Calculated properties

crystal; symmetry; system; method; remark; result
SrMgSb; I4/mmm, no. 139; -; PBEsol; -; V/N 28.8 Å^3/atom
NaFeTiTe3; P-1; -; r2SCAN; -; "n-type DOS effective mass 2.5 mₑ; Nc at 300 K 1e+20 cm^-3; energy of the next same-spin conduction band above the lowest conduction band 0.02 eV; mh 1.2 mₑ; hole density-of-states effective mass 3.7 mₑ; Nv at 300 K 1.8e+20 cm^-3"
YAuIn5; P4/mmm; -; r2SCAN; -; "Au–In nearest-neighbor distance 2.85 Å; closest In–In contact distance 3.15 Å; Y–In nearest-neighbor distance 3.24 Å"
K3SbS4; Cmc21; -; r2SCAN; -; "powder d_eff 8.93 pm/V; maximum SHG coefficient d for parallel pump and harmonic polarizations 14.0 pm/V; Miller coefficient 0.450 pm/V"
BaPdAs2; Cmcm, no. 63; -; r2SCAN + SOC; The undoped crystal's own electrons and holes change the coefficient by 10 μV/K or more up to 10²¹ per cm³ at 300 K, up to 10²¹ at 600 K and up to 10²¹ at 900 K, and the second set's often at heavier doping and lower temperature too. Those values, of which some even have their sign reversed, hang on the overlap, and on giving electrons and holes the same relaxation time. r2SCAN can close a real gap; "undoped Seebeck coefficient at 600 K in the density-of-states scattering model -13 μV K⁻¹; undoped Seebeck coefficient at 900 K in the density-of-states scattering model -17 μV K⁻¹"
Ta2WV; P4/mmm, no. 123; -; PBEsol; -; "N(E) within ~0.2 eV of EF 1.209 states/eV per atom; mean Fermi velocity ⟨vF⟩ 4.863 10⁵ m/s; modulus of rigidity (Hill average) 64.48 GPa; isotropic Young's modulus in the Voigt–Reuss–Hill (VRH) scheme 176.7 GPa; elastic stiffness c11 335.6 GPa; elastic stiffness c12 175.8 GPa"
Ta5W4Au; P4/mmm, no. 123; -; r2SCAN; -; V/N 17.0 Å^3/atom
CsSr4(BO3)3; Ama2, no. 40; -; r2SCAN + SOC; -; "valence-band spin splitting 0.00 meV; magnitude of the conduction-band spin splitting 0.00 meV"
Li6Sr3Nb2O11; Pmma, no. 51; -; r2SCAN shifted to the HSE06 gap; -; "long-wavelength refractive index 1.90; electronic contribution to the dielectric constant 3.60; n at 589 nm 1.93; long-wavelength birefringence 0.030; birefringence Δn at 589 nm 0.033; V-number 36"
RbTh2P3; P-3m1; -; the study of doping limits (r2SCAN, against HSE06's band edges); -; "p-type doping limit relative to the valence band maximum 0.40 eV; n-type dopability limit below the conduction-band minimum (CBM) -0.58 eV"
Hf2Zr2N3; R3m, no. 160; under uniaxial strain of +1.6% in the [0001] direction; PBEsol; -; V/N 13.3 Å^3/atom
MnAl3; I4/mmm; -; r2SCAN; metallic, and in good metals electrons carry most of the heat; "Pugh's ductility index (B/G) 1.42; longitudinal wave velocity 6.82 km/s; vt 4.11 km/s; vm 4.54 km/s; θ_Debye 552 K; minimum phonon thermal conductivity 1.4 W/(m K)"
Sc5Au4Al; P4/mmm, no. 123; -; r2SCAN; -; "L* value 71; a* (CIELAB colour) 6; CIELAB b* 7; C* value in CIELAB color space 9"
cubic TaN(100)/anti-Ruddlesden–Popper Ca4Bi2O(001) interface; -; -; r2SCAN+rVV10; -; "shortest interfacial contact distance 2.43 Å; interfacial dipole shift 0.622 eV"
Fm-3m RbF(100) on I-4 Cu2ZnSnS4(001), fit 2; -; -; r2SCAN+rVV10; -; "W_sep 0.564 J/m^2; shortest interfacial contact distance 1.95 Å; interfacial dipole shift -2.20 eV"
Ba2PtNi3; R-3m, no. 166; -; r2SCAN; -; V/N 18.7 Å^3/atom